First-principles data

NaPt2Se3 (R-3m, no. 166) was studied in HSE06, where its wavenumber of the lowest-lying optical phonon at the Brillouin zone centre (negative if imaginary) equals 59.94 cm^-1.
Within PBEsol, LuZn3InO6 (R3m, no. 160) is found to have a wavenumber of the lowest-lying optical phonon at the Brillouin zone centre (negative if imaginary) of 44.80 cm^-1.
Within PET-OMAD-S (machine-learned potential), AuCu4In (P3m1, no. 156) is found to have a wavenumber of the lowest-lying optical phonon at the Brillouin zone centre (negative if imaginary) of 43.34 cm^-1.
Within SevenNet-l3i5 (machine-learned potential), NbMo2 (Cmcm, no. 63) (at 4 GPa) is found to have a wavenumber of the lowest-lying optical phonon at the Brillouin zone centre (negative if imaginary) of 120.9 cm^-1.
Within r2SCAN, Mg2CdSc6In3 (C2/m, no. 12) is found to have a wavenumber of the lowest-lying optical phonon at the Brillouin zone centre (negative if imaginary) of 58.48 cm^-1.
Within r2SCAN, chalcopyrite zinc tin arsenide (I-42d, no. 122) (+0.5% biaxial strain in the (001) plane) is found to have a wavenumber of the lowest-lying optical phonon at the Brillouin zone centre (negative if imaginary) of 66.30 cm^-1.
Within r2SCAN+D3(BJ), InSnTe3 (P-31m, no. 162) is found to have a wavenumber of the lowest-lying optical phonon at the Brillouin zone centre (negative if imaginary) of 36.11 cm^-1.
Within HSE06+D3(BJ), CdI2-type silicon disulfide (+2.25% uniaxial strain along [11-20]) is found to have a wavenumber of the lowest-lying optical phonon at the Brillouin zone centre (negative if imaginary) of 246.4 cm^-1.
InGa6As5Sb2 (Imm2, no. 44) was studied in r2SCAN, where its wavenumber of the lowest-lying optical phonon at the Brillouin zone centre (negative if imaginary) equals 34.96 cm^-1.
BaSr3SbBr5 (Imm2, no. 44) was studied in PBEsol, where its wavenumber of the lowest-lying optical phonon at the Brillouin zone centre (negative if imaginary) equals 34.83 cm^-1, its average high-frequency dielectric constant equals 4.425 and its directionally averaged long-wavelength refractive index equals 2.103.
Within r2SCAN, NbZr5C6 (P-3m1, no. 164) (on the lattice of NbTi5C6) is found to have a wavenumber of the lowest-lying optical phonon at the Brillouin zone centre (negative if imaginary) of 132.3 cm^-1.
Ba2LaRuO6 (P-1, no. 2) was studied in r2SCAN (remark: not the ground state), where its wavenumber of the lowest-lying optical phonon at the Brillouin zone centre (negative if imaginary) equals 45.69 cm^-1.
davemaoite (calcium metasilicate) (Pm-3m, no. 221) (+1.5% biaxial strain in the (110) plane) was studied in PBEsol, where its wavenumber of the lowest-lying optical phonon at the Brillouin zone centre (negative if imaginary) equals 186.7 cm^-1, its average high-frequency dielectric constant equals 3.865 and its directionally averaged long-wavelength refractive index equals 1.966. Experiment gives unstrained CaSiO3 (wollastonite, P-1) a refractive index of 1.632 (at 589 nm, single listed value).
Within r2SCAN, PbMg2ZnSeTe3 (Amm2, no. 38) is found to have a wavenumber of the lowest-lying optical phonon at the Brillouin zone centre (negative if imaginary) of 42.95 cm^-1.
Within MACE-MPA-0 (machine-learned potential), Zr3Nb3Ir2 (R32, no. 155) is found to have a wavenumber of the lowest-lying optical phonon at the Brillouin zone centre (negative if imaginary) of 55.94 cm^-1.
Ni2STe (P-4m2, no. 115) was studied in PET-OMat-S (machine-learned potential), where its wavenumber of the lowest-lying optical phonon at the Brillouin zone centre (negative if imaginary) equals 70.69 cm^-1.
Within rVV10, TiSnTe4 (P3m1, no. 156) is found to have a wavenumber of the lowest-lying optical phonon at the Brillouin zone centre (negative if imaginary) of 15.16 cm^-1.
Within PBEsol, Sc4Nb3Se (Cmmm, no. 65) is found to have a wavenumber of the lowest-lying optical phonon at the Brillouin zone centre (negative if imaginary) of -74.36 cm^-1.
Within SevenNet-0 (machine-learned potential), Rb3K3OS2 (Fmm2) is found to have a wavenumber of the lowest-lying optical phonon at the Brillouin zone centre (negative if imaginary) of -48.22 cm^-1.
Within EAM (force field), Mo3Ni2 (C2/m, no. 12) is found to have a wavenumber of the lowest-lying optical phonon at the Brillouin zone centre (negative if imaginary) of 94.16 cm^-1.
NaBVO4 (I-4) was studied in PBEsol, where its wavenumber of the lowest-lying optical phonon at the Brillouin zone centre (negative if imaginary) equals 130.4 cm^-1.
C2H6Zn (P21/c, no. 14) (at 1.5 GPa) was studied in r2SCAN+D3(BJ), where its wavenumber of the lowest-lying optical phonon at the Brillouin zone centre (negative if imaginary) equals 63.30 cm^-1.
titanium (Ti) (P6/mmm, no. 191) (+1.5% uniaxial strain along [0001], other dimensions held) was studied in LDA, where its wavenumber of the lowest-lying optical phonon at the Brillouin zone centre (negative if imaginary) equals 123.6 cm^-1.
D022 VNi3 (I4/mmm, no. 139) was studied in HSEsol, where its wavenumber of the lowest-lying optical phonon at the Brillouin zone centre (negative if imaginary) equals 210.7 cm^-1.
Within vdW-DF-cx, SrGa3 (R-3m) is found to have a wavenumber of the lowest-lying optical phonon at the Brillouin zone centre (negative if imaginary) of 69.55 cm^-1.
BaZrN2 (P4/nmm, no. 129) (at 4 GPa) was studied in PBEsol, where its wavenumber of the lowest-lying optical phonon at the Brillouin zone centre (negative if imaginary) equals 83.78 cm^-1.
Ba2OsBiO6 (R-3) (at 3 GPa) was studied in HSE06 (remark: not the ground state), where its wavenumber of the lowest-lying optical phonon at the Brillouin zone centre (negative if imaginary) equals 36.26 cm^-1.
w-aluminum nitride (+2.25% shear strain between [0001] and [1-100]) was studied in PBEsol, where its wavenumber of the lowest-lying optical phonon at the Brillouin zone centre (negative if imaginary) equals 235.2 cm^-1, its κ_l,avg (300 K) equals 305.2 W m-1 K-1, its lattice contribution to the thermal conductivity normal to the c axis at 300 K equals 317.2 W m-1 K-1, its lattice thermal conductivity κ_L along c at 300 K equals 281.2 W m-1 K-1 and its Tr(κ_L)/3 at 300 K with zero isotopic mass variance equals 305.5 W m-1 K-1. In experiments on unstrained AlN (P63mc), the thermal conductivity is 285 W/(m K) (300 K) and the thermal conductivity is 260 W/(m K) (substrate ceramic). In experiments on unstrained AlN (wurtzite, P63mc), the thermal conductivity is 180 W/(m K) (ceramic).
Within r2SCAN, ZrTiCu (Cmmm, no. 65) is found to have a wavenumber of the lowest-lying optical phonon at the Brillouin zone centre (negative if imaginary) of 69.19 cm^-1.
Within PET-OMat-S (machine-learned potential), Ga5AlPSb5 (P3m1, no. 156) is found to have a wavenumber of the lowest-lying optical phonon at the Brillouin zone centre (negative if imaginary) of 28.35 cm^-1, a κ_l,avg (300 K) of 12.02 W m-1 K-1, a lattice contribution to the thermal conductivity normal to the c axis at 300 K of 13.27 W m-1 K-1, a lattice thermal conductivity κ_L along c at 300 K of 9.511 W m-1 K-1 and a Tr(κ_L)/3 at 300 K with zero isotopic mass variance of 12.19 W m-1 K-1.
Within r2SCAN+D3(BJ)-ATM, orthorhombic potassium niobate (+1.12% shear strain between [001] and [100]) is found to have a wavenumber of the lowest-lying optical phonon at the Brillouin zone centre (negative if imaginary) of 118.4 cm^-1, an average high-frequency dielectric constant of 4.924 and a directionally averaged long-wavelength refractive index of 2.219. Experimentally, unstrained KNbO3 (Amm2) has an electronic permittivity of 4.69 and a refractive index of 2.33 (at 633 nm).
Hf5Ga2C3 (R-3m, no. 166) (at 8 GPa) was studied in PET-OMAD-S (machine-learned potential), where its wavenumber of the lowest-lying optical phonon at the Brillouin zone centre (negative if imaginary) equals 51.59 cm^-1.